First-principles data

| Crystal | Space group | Case | Theory | Remark | Result |
|---|---|---|---|---|---|
| neodymium cobalt oxide Nd5Co2O12 | P1, triclinic | - | r²SCAN+U | - | energy separation to the next valence band of the same spin 0.09 eV |
| CaZrIr | P4/nmm | - | r2SCAN meta-GGA | - | Zr quadrupolar coupling magnitude 24.9 MHz; highest zero-field quadrupole resonance frequency of the Zr nuclei 7.46 MHz |
| sodium cerium neptunium bromide Na2CeNpBr8 | P-1, triclinic | - | r²SCAN+U | - | m_e* 14.00 m₀ |
| calcium gallium aluminum sulfide CaGaAlS4 | Cmcm, orthorhombic | - | HSE06 hybrid DFT | - | calculated direct gap E_g^dir 2.85 eV; calculated E_g (with SOC) 2.80 eV |
| CsSiB3O7 | Pna21 | - | r2SCAN meta-GGA | - | hole effective mass along the b axis 5.2 m₀; hole effective mass along c 5.4 m₀; effective mass of holes in the a direction 9.5 m₀ |
| copper magnesium palladium oxide CuMgPdO4 | Imma, orthorhombic | - | r2SCAN meta-GGA | - | net magnetic moment μ 0.00 μ_B/atom |
| TiAl(101)/LaAlO3(10−10) stack | - | - | r²SCAN+rVV10 | - | interfacial spacing d 1.34 Å |
| strontium platinum zinc antimonide Sr2Pt3ZnSb4 | P-4m2, tetragonal | - | HSE06 hybrid DFT | - | calculated E_g 0.00 eV |
| strontium calcium palladium oxide Sr7CaPd2O12 | R32, rhombohedral | for T = 600 K | r2SCAN meta-GGA | - | ω at 50% κ_ph accumulation 59 cm-1; ω at 90% κ_ph accumulation 159 cm-1 |
| HfCuZnSn intermetallic | Pmmm, orthorhombic | - | r2SCAN meta-GGA | metallic, and in good metals electrons carry most of the heat | B/G ratio 1.82; v_l 4.45 km/s; transverse elastic wave velocity v_t 2.51 km/s; v_m 2.79 km/s; Debye temperature (Θ_D) 322 K; κ_min 0.79 W m-1 K-1 |
| PtSeO3 | P2_1/m, monoclinic | valence-band holes | HSE06 with spin–orbit coupling | - | maximum S²σ/τ at 300 K 14 ×10¹⁰ W/(m K² s); maximum S²σ/τ at 600 K 28 ×10¹⁰ W/(m K² s); maximum S²σ/τ at 900 K 31 ×10¹⁰ W/(m K² s) |
| Ca4Ir2PdPtZn2 | Cm, monoclinic | - | optB88-vdW | doubtful: it includes the strain energy of another functional's geometry | formation enthalpy -0.72 eV atom⁻¹ |
| copper indium aluminum telluride Cu2InAlTe4 | I-42m, tetragonal | copper-site nickel | HSE06 hybrid DFT | - | (+/0) CTL above the VBM 0.06 eV; donor ionization energy (+/0) 1.13 eV |
| rubidium zinc ruthenium chloride RbZnRuCl6 | P312, trigonal | - | r²SCAN+rVV10 | - | DOS effective mass m_d* of the conduction band 9.2 m₀; effective density of states for electrons at T = 300 K 7e+20 per cm³; ΔE to next CB (same spin) 0.00 eV; separation between the spin-up and spin-down conduction band minima 1.39 eV; effective mass (holes) 16 m₀; m_dh* 8.4 m₀ |
| NaNpF5 | C2/c | - | r2SCAN meta-GGA | - | m_e* 13.00 m₀ |
| Ni5In3Sn2 intermetallic | Cmcm, orthorhombic | - | r2SCAN meta-GGA | - | resistivity–mean free path product along the worst axis 23.0 ×10⁻¹⁶ Ω m² |